PBE+D3(BJ) gives Pt3SSe5 (R3) a volume of the unit cell (hexagonal axes) of 524.1 Å³ and a number of formula units Z of 3.
PET-OMat-S (machine-learned potential) gives the Hf-Rh-Zn compound HfRh2Zn (Immm) a cell volume of 123.4 Å³, a number of formula units Z of 2 and a volume per atom of 15.43 Å³.